Simulation summary

At the PBE level, Mn2CuNiIn8 (space group P422, tetragonal) shows a unit cell volume of 243.2 Å³ and a number of formula units Z of 1.
According to LDA, alpha-GeSe (space group Pnma, orthorhombic) has a cell volume V of 172.9 Å³ and a number of formula units Z of 4.
According to PBEsol, HfWO5 (space group C2, monoclinic) has a cell volume V of 340.5 Å³ and a number of atoms in the cell of 28.
At the r2SCAN level, MgPd4Zn2Ga (space group P4/mmm, tetragonal) shows a unit cell volume of 115.5 Å³, a number of atoms in the cell of 8 and a volume per atom of 14.44 Å³.
According to PBEsol, MgNi4Ga3 (space group R-3m, rhombohedral) has a cell volume (hexagonal axes, Z = 3) of 292.6 Å³.
According to BLYP, SrLaAu4Sn4 (space group P4mm, tetragonal) has a unit-cell volume of 279.3 Å³ and a number of atoms in the cell of 10.
At the r2SCAN level, triclinic CuWO4 shows a unit cell volume (Z = 2) of 133.6 Å³.
At the r2SCAN level, LaPdZnSi2 (space group I-4m2) shows a cell volume of 182.2 Å³ and a number of formula units Z of 2.
According to PBEsol, TiTe (space group Pnma, orthorhombic) has a cell volume (8 atoms) of 164.7 Å³.
According to rev-vdW-DF2, LiSn2P2 (space group R-3m, rhombohedral) has a conventional cell volume (hexagonal axes) of 340.2 Å³, a number of atoms in the cell of 15 and a volume per atom of 22.68 Å³.
According to TM, tetragonal Fe2B (space group I4/mcm) has a conventional cell volume of 106.0 Å³ and a number of atoms in the cell of 12.
At the optB88-vdW level, HfTaAl2 (space group P4/mmm) shows a unit cell volume (4 atoms) of 71.41 Å³.
At the PET-MAD-S 1.6 (machine-learned potential) level, rock-salt BaSe shows a cell volume (8 atoms) of 292.3 Å³.
According to r2SCAN+rVV10, RbInAs (space group C2/m, monoclinic) has a cell volume V of 390.8 Å³ and a number of atoms in the cell of 12.
At the r2SCAN+rVV10 level, Y4AgTe (space group P21/m, monoclinic) shows a volume of the conventional unit cell (12 atoms) of 331.4 Å³.
According to PET-OMat-S (machine-learned potential), Fe4Pt2NiPdB4 (space group Amm2, orthorhombic) has a cell volume V of 249.0 Å³ and a number of formula units Z of 2.
At the r2SCAN level, Ga2AlNAs2 (space group P3m1, trigonal) shows a cell volume V of 225.4 Å³ and a number of formula units Z of 2.
According to SCAN, Hf3C (space group P6322, hexagonal) has a conventional cell volume (Z = 2) of 141.5 Å³.
At the HISS level, MgHf4N5 (space group Immm) shows a conventional cell volume (Z = 2) of 225.2 Å³.
At the HSEsol level, La2SiN3 (space group Cmce, orthorhombic) shows a unit cell volume (Z = 8) of 693.1 Å³ and a volume per atom of 14.44 Å³.
At the r2SCAN+rVV10 level, Li2MgPd3In2 (space group R3m, rhombohedral) shows a cell volume (hexagonal axes) of 778.1 Å³, a number of formula units Z of 6 and a volume per atom of 16.21 Å³.
According to MACE-MPA-0 (machine-learned potential), K2AgIrCl6 (space group P-3m1, trigonal) has a unit-cell volume of 291.7 Å³ and a number of atoms in the cell of 10.
At the optB86b-vdW level, In6P2As3Sb (space group P3m1, trigonal) shows a conventional cell volume of 347.8 Å³ and a number of formula units Z of 1.
At the PBEsol level, Te8S (space group C2, monoclinic) shows a unit cell volume of 552.4 Å³, a number of atoms in the cell of 18 and a volume per atom of 30.69 Å³.
According to MACE-MPA-0 (machine-learned potential), EuPdCdIn (space group F-43m) has a conventional cell volume of 378.3 Å³ and a number of atoms in the cell of 16.
At the EAM (force field) level, Fe7Pt (space group Cmmm) shows a unit cell volume of 189.2 Å³ and a number of atoms in the cell of 16.
According to PBEsol, K2AuCoO4 (space group Pm, monoclinic) has a volume of the unit cell (8 atoms) of 147.1 Å³.
At the r2SCAN+SOC level, Ta2W3Ru2 (space group R-3m, rhombohedral) shows a unit cell volume (hexagonal axes, 21 atoms) of 332.4 Å³.
At the EAM (force field) level, Co4NiCu2 (space group C2/m, monoclinic) shows a unit-cell volume of 158.0 Å³ and a number of atoms in the cell of 14.
According to HSE06, Sr2CdB2O6 (space group C2/m, monoclinic) has a unit cell volume of 273.1 Å³, a number of formula units Z of 2 and a volume per atom of 12.41 Å³.
At the PET-MAD-S 1.6+D3(BJ) (machine-learned potential) level, FrCs3Br4 (space group Cmmm) shows a unit cell volume (Z = 2) of 776.1 Å³.
According to vdW-DF3-opt2, Na2B8O13 (space group P21/c, monoclinic) has a conventional cell volume (Z = 4) of 952.2 Å³.